* orthorhombic Cd<sub>2</sub>ZnSe<sub>3</sub> [Imm2]: PBEsol-1/2 excess of the least direct gap over the band gap in PBEsol-1/2 0.00 eV